compound	symmetry	method	result
Ti2GeC MAX phase	P63/mmc	r2SCAN	plasma frequency 4.72 eV; rms Fermi velocity 5.13 ×10⁵ m/s; resistivity times mean free path 12.4 ×10⁻¹⁶ Ω m²; lowest plasma frequency 4.17 eV; highest plasma frequency 4.97 eV; resistivity times mean free path along best axis 11.4 ×10⁻¹⁶ Ω m²
GaOsThY	Amm2	r2SCAN	field gradient Vzz (Y) 4.53 ×10²¹ V/m²; field gradient's asymmetry (Y) 0.85